{"compound": "K2Cu2(SO4)3", "space_group": "P212121", "method": "r²SCAN", "E above hull [meV atom⁻¹]": 0.0, "cohesive energy E_c [eV per atom]": 4.31, "density ρ [g/cm³]": 3.05}